Formula	Space group	Case	Theory	Cubic force at classical thermal amplitudes (% of harmonic)	Four-phonon share of heat-carrying phonon scattering in per cent	off-diagonal contribution to lattice thermal conductivity in percent
orthorhombic Li2SnTeO6	Pnn2, No. 34	evaluated at temperature T = 300 K	r2SCAN meta-GGA	15	21	17
Gd7LuO12	I212121	at 600 K	r2SCAN meta-GGA	21	5	18
SrGeO3	C2/c	at 300 K	r2SCAN meta-GGA	16	12	21
cinnabar-type HgSe	P3221	at 300 K	r²SCAN+rVV10	21	25	15
SrCa3Ge2	Pmc21	at 600 K	r2SCAN meta-GGA	24	18	33
trigonal CaHfWO6	P-31c, No. 163	evaluated at temperature T = 300 K	r2SCAN meta-GGA	14	6	9
NdBi2O4I	P4/mmm	at 300 K	r2SCAN meta-GGA	16	16	4
tetragonal FeSc(AsO4)2	I-4m2, No. 119	evaluated at temperature T = 300 K	r²SCAN+U	15	14	19
tetragonal AgAlGeSe4	I-4, No. 82	evaluated at temperature T = 600 K	r²SCAN+rVV10	27	27	15
CdBeSe2	Pna21	at 300 K	r2SCAN meta-GGA	20	10	2
hexagonal gallium sesquisulfide	-	evaluated at temperature T = 300 K	r2SCAN meta-GGA	17	9	3
YAl2N3	Cmc21	at 300 K	r2SCAN meta-GGA	13	4	1